Simulation summary

Task: estimate the r2SCAN+rVV10 result for MgLa$_{3}$O in No. 47.
Answer: elastic constant (C44) 26.7 GPa, elastic constant (C55) 16.5 GPa and elastic constant (C66) 35.7 GPa

Task: estimate the r2SCAN+U result for 1T-NiLi$_{2}$O$_{2}$.
Answer: hole mass (in the ab plane) 1.8 m_e

Q: What does r2SCAN+rVV10 shifted to the HSE06 gap give for LiPdI$_{4}$O$_{12}$ in No. 2?
A: The computed onset above band gap is 0.04 eV, the onset of direct absorption at 10 per μm is 3.58 eV, the direct absorption at 589 nm is 0.00 per μm and the efficiency of an ideal solar cell 0.5 μm thick by direct absorption is 11.7 %.

Q: What does PBEsol+SOC give for CrLaC$_{2}$ in No. 38 (external pressure of 4 GPa)?
A: The net moment is 0.30 μB/atom.

Task: estimate the r2SCAN meta-GGA result for Al$_{3}$CuGd in No. 107 (remark: the magnetic order is undecided).
Answer: largest atomic moment 7.11 μB, magnetisation 0.91 T, size of the spin polarisation at Fermi level 18 % and lead of parallel spins over the best other order -1 meV per magnetic atom

Q: What does DFT-LDA give for GeBiTe$_{3}$ in No. 11?
A: The density of states within about 0.2 eV of the Fermi level is 0.527 states/eV per atom.

Task: estimate the HSE06 hybrid DFT result for SnP$_{2}$O$_{7}$ in No. 14.
Answer: computed band gap 6.27 eV

Task: estimate the r2SCAN meta-GGA result for Rh$_{5}$LaGe$_{2}$ in No. 71.
Answer: states at the Fermi level per eV per atom of its element (La 5d) 0.31, states at the Fermi level per eV per atom of its element (La 4f) 0.076, states at the Fermi level per eV per atom of its element (Rh 4d) 0.71, states at the Fermi level per eV per atom of its element (Ge 4s) 0.059 and states at the Fermi level per eV per atom of its element (Ge 4p) 0.23

Q: What does r2SCAN+rVV10 give for Pb$_{2}$AsAt in No. 166?
A: The sunlight absorbed by an opaque piece is 48 %, the daylight through a 10 nm film is 12 %, the width of hyperbolic range is 0.00 eV and the mean interband ε2 from 800 to 2500 nm is 6.7.

Q: What does r2SCAN meta-GGA give for LaScP$_{2}$O$_{8}$ in No. 164?
A: The elastic constant (C11) is 215 GPa, the elastic constant (C12) is 105 GPa, the elastic constant (C13) is 67.6 GPa, the elastic constant (C33) is 183 GPa, the elastic constant (C44) is 59.2 GPa and the elastic constant (C14) is 28.1 GPa.

Q: What does r2SCAN+rVV10 give for nickel(111) bonded to calcium carbonate (10$\bar{1}$4) (remark: this method failed a lab check: a work of adhesion's change between two substrates)?
A: The work of separation is 0.770 J/m², the work of adhesion (at most twice the metal's surface energy) is 0.774 J/m² and the contact angle is 133 degrees.

Task: estimate the HSE06 hybrid DFT result for BeWN2 in P63mc.
Answer: computed least direct gap 2.02 eV

Task: estimate the r2SCAN meta-GGA result for BaPt2Ge2 in C2/c.
Answer: states at Fermi level with spin-orbit coupling 0.32 per eV per atom

Task: estimate the r2SCAN meta-GGA result for Na$_{3}$P$_{3}$O$_{6}$N$_{3}$H$_{3}$·H$_{2}$O in No. 5.
Answer: elastic constant (C11) 75.7 GPa, elastic constant (C12) 25.4 GPa, elastic constant (C13) 21.6 GPa, elastic constant (C22) 63.7 GPa, elastic constant (C23) 25.3 GPa and elastic constant (C33) 81.6 GPa

Q: What does r2SCAN shifted to the HSE06 gap give for Zn$_{3}$CaK$_{4}$F$_{12}$ in No. 229?
A: The onset of direct absorption at 10 per μm is 8.74 eV, the direct absorption at 589 nm is 0.00 per μm and the efficiency of an ideal solar cell 0.5 μm thick by direct absorption is 0.0 %.

Q: What does r2SCAN+U+rVV10 give for MnAgLiI$_{4}$ in No. 82?
A: The rms displacement along one axis at 0 K (Li) is 0.101 Å, the rms displacement along one axis at 0 K (Ag) is 0.060 Å, the rms displacement along one axis at 0 K (Mn) is 0.058 Å and the rms displacement along one axis at 0 K (I) is 0.052 Å.

Task: estimate the r2SCAN meta-GGA result for Al$_{7}$NiLa$_{2}$ in No. 109.
Answer: computed band gap 0.00 eV

Task: estimate the r2SCAN meta-GGA result for Zn$_{3}$Pt$_{4}$Zr in No. 51.
Answer: permittivity at 633 nm (ε1) -2.8 and permittivity at 633 nm (ε2) 20

Task: estimate the HSE06 hybrid DFT result for TaZr in No. 129.
Answer: computed band gap 0.00 eV

Task: estimate the r2SCAN meta-GGA result for Co2Ni5Ir in Immm.
Answer: energy of formation 0.07 eV/atom

Q: What does HSE06 hybrid DFT give for CuAg$_{2}$SbSe$_{4}$ in No. 121?
A: The computed band gap with spin-orbit coupling is 0.00 eV.

Q: What does r2SCAN+rVV10 give for R-3m NaScO2(0001) on Pnma NdBO3(011)?
A: The work of separation is 1.83 J/m², the shortest distance across is 2.13 Å and the interface dipole is -2.62 eV.

Task: estimate the r2SCAN meta-GGA result for Ta$_{2}$CaLi$_{2}$O$_{7}$ in No. 139.
Answer: distance to the next valence band 0.00 eV

Task: estimate the r2SCAN + SOC result for WO$_{9}$S$_{2}$ in No. 14.
Answer: valence spin splitting 0.00 meV, valence spin splitting coefficient α 0.00 eV Å, conduction spin splitting 0.00 meV and conduction spin splitting coefficient α 0.00 eV Å

Task: estimate the r2SCAN with HSE06 band edges result for potassium substituting for barium in TaLaBa$_{2}$O$_{6}$ in No. 14 (at the defect's most favorable μ limit).
Answer: formation energy with Fermi level at valence band top (charge +1) 0.45 eV, formation energy with Fermi level at valence band top (charge 0) 1.25 eV and formation energy with Fermi level at valence band top (charge -1) 2.15 eV

Task: estimate the r2SCAN+U result for VIn$_{2}$O$_{5}$ in No. 63.
Answer: distance to the next valence band of its spin 0.00 eV

Task: estimate the r2SCAN meta-GGA result for In3Ga8Sn3 in Immm.
Answer: interband ε2 (0.5 eV) 184, interband ε2 (0.75 eV) 110, interband ε2 (1 eV) 86, interband ε2 (1.25 eV) 76, interband ε2 (1.5 eV) 57 and interband ε2 (2 eV) 30

Q: What does r2SCAN meta-GGA give for Au$_{5}$Ag$_{2}$Pd$_{5}$ in No. 12?
A: The energy of formation is -0.11 eV/atom.

Q: What does r2SCAN+U shifted to the HSE06 gap give for TaTiCa$_{2}$O$_{6}$ in No. 12?
A: The refractive index at long wavelengths is 2.16, the electronic permittivity is 4.65, the refractive index at 589 nm is 2.31, the birefringence at long wavelengths is 0.116, the birefringence at 589 nm is 0.242 and the onset of direct absorption at 1 per μm is 2.42 eV.

Task: estimate the r2SCAN+U result for CdCuGe$_{2}$O$_{6}$ in No. 15.
Answer: other spins edge below the valence band top 0.12 eV and other spins edge above the conduction band bottom 0.74 eV

Q: What does r2SCAN+U give for Mg3FeO4 in C2/m?
A: The energy of formation is -2.63 eV/atom.

Task: estimate the r2SCAN meta-GGA result for a film of Ti$_{5}$Ge$_{3}$ on beryllium telluride (001).
Answer: interface energy 0.875 J/m²